First-principles data

* Ta6PtSb (Pm-3): r2SCAN L* (CIELAB colour) 83, CIELAB a* -2, b* value 8, CIELAB chroma C* 8
* Cu2PS4 (I-42m, no. 121): r2SCAN L* (CIELAB colour) 44, CIELAB a* 4, b* value -13, CIELAB chroma C* 13
* ScTi2Rh3 intermetallic (P4/mmm, no. 123): r2SCAN L* (CIELAB colour) 73, CIELAB a* 5, b* value 1, CIELAB chroma C* 5
* Hf2NbNi intermetallic (P4/mmm, no. 123): r2SCAN L* (CIELAB colour) 83, CIELAB a* 1, b* value 11, CIELAB chroma C* 11
* calcium silver germanide (Ca3Ag2Ge4) (C2/m, no. 12): r2SCAN L* (CIELAB colour) 69, CIELAB a* 6, b* value -9, CIELAB chroma C* 11
* Ti10PdSb5 (I422): r2SCAN L* (CIELAB colour) 71, CIELAB a* 5, b* value 0.00, CIELAB chroma C* 5
* BaMgAu2Al intermetallic (I-4m2, no. 119): r2SCAN L* (CIELAB colour) 85, CIELAB a* 2, b* value 5, CIELAB chroma C* 5
* Y4Rh3Zn intermetallic (Pmmm, no. 47): r2SCAN L* (CIELAB colour) 75, CIELAB a* 8, b* value 12, CIELAB chroma C* 14
* neodymium cobalt boride (Nd3Co13B2) (P6/mmm, no. 191): r2SCAN L* (CIELAB colour) 80, CIELAB a* 1, b* value 0.00, CIELAB chroma C* 1
* V2In intermetallic (I4/mmm, no. 139): r2SCAN L* (CIELAB colour) 79, CIELAB a* 1, b* value -1, CIELAB chroma C* 1
* SrGaSn intermetallic (P6_3/mmc, no. 194): r2SCAN L* (CIELAB colour) 79, CIELAB a* -1, b* value 0.00, CIELAB chroma C* 1
* lanthanum copper zinc silicide (La2Cu4ZnSi3) (P-4m2, no. 115): r2SCAN L* (CIELAB colour) 73, CIELAB a* 3, b* value -1, CIELAB chroma C* 3